Calculated properties

[DFT (r2SCAN)] akimotoite (magnesium metasilicate): formation energy per atom = -2.96 eV per atom; vs measured: formation enthalpy -1486.6 kJ/mol (ilmenite, 298 K)
[r2SCAN+rVV10] TlRh2SbO6 (space group C2/m): mass density = 6.55 g/cm³, signed distance to the hull of all other phases (positive above) = 37 meV per atom, cohesive energy Ec = 4.54 eV per atom
[r2SCAN+rVV10] K2PtSb2 (potassium platinum antimonide) (space group Cmcm): mass density = 5.39 g/cm³, signed distance to the hull of all other phases (positive above) = 8 meV per atom, cohesive energy Ec = 3.26 eV per atom
[DFT-PBEsol] LuSiS (space group P4/nmm): intrinsic resistivity at 300 K = 17.8 μΩ·cm
[DFT (r2SCAN)] AgF2 (silver(II) fluoride) (space group P4_2/mnm): mass density = 5.55 g/cm³, signed distance to the hull of all other phases (positive above) = 40 meV per atom, cohesive energy Ec = 2.83 eV per atom; vs measured: AgF2 (orthorhombic, Pbca): density 5.942 g/cm³
[phonons at Γ and the response to a field (r2SCAN+rVV10)] Ge2TeSe (space group R3m), temperature: 600, bands: hse06, carriers: holes, doping: 19: static dielectric constant used in AMSET = 28.2, effective polar phonon energy = 22 meV
[DFT (r2SCAN)] VNiB3 (vanadium nickel boride) (space group Cmcm): magnetization M = 0.00 μB per atom
[SevenNet-l3i5 (machine-learned potential)] CaGaO (calcium gallium oxide) (space group P4/nmm): shear modulus (VRH average) = 29.21 GPa, E_Hill = 78.02 GPa, C11 = 137.9 GPa, C12 = 53.95 GPa, C13 = 63.09 GPa, C33 = 88.75 GPa
[hybrid DFT (HSE06)] MoCl3 (molybdenum trichloride) (space group C2/m): calculated smallest direct gap = 3.71 eV, mass density = 3.00 g/cm³; vs measured: MoCl3 (phase not stated): density 3.74 g/cm³
[r2SCAN+U] MoF3 (molybdenum trifluoride) (space group R-3): magnetization M = 0.00 μB per atom
[DFT-PBEsol] CuCoTiO4 (space group Imma), -1.5% biaxial strain in the (001) plane, other dimensions held: calculated Eg (direct) = 0.564 eV
[r2SCAN+rVV10] Cs2S2 (dicesium disulfide) (space group P6_3/mmc): mass density = 3.88 g/cm³, cohesive energy Ec = 3.08 eV per atom; vs measured: Cs2S2 (Immm): density 3.83 g/cm³
[r2SCAN+rVV10] epsilon-VO(PO4) (space group Cc): calculated smallest direct gap = 2.09 eV
[hybrid DFT (HSE06)] LiCoVSiO6 (space group C2): HSE06 band gap = 3.24 eV
[spin-polarised G0W0@r2SCAN (with PBE+U's spin-orbit coupling added)] CrSbO4 (chromium antimonate) (space group I4_1md), start: r²SCAN: spin–orbit-corrected G₀W₀(r²SCAN) bandgap = 2.22 eV, splitting between majority- and minority-spin CBMs in r²SCAN-based G0W0 with spin-orbit interaction = 0.00 eV, r2SCAN+G0W0+SOC separation between the conduction band edge and the lowest unoccupied d state = 1.33 eV
[DFT (r2SCAN)] Ca5Ir9B2Sb2 (space group P-6m2): mass density = 11.82 g/cm³, signed distance to the hull of all other phases (positive above) = 25 meV per atom, cohesive energy Ec = 5.75 eV per atom, density of states at the Fermi level = 0.40 per eV per atom